{"formula": "calcite-type GaBO3", "sg": "R-3c", "xc": "NEVPT2", "E(⁴T_2) of Cr³⁺ [eV]": 2.11, "E(⁴T_1(F)) of Cr³⁺ [eV]": 3.13}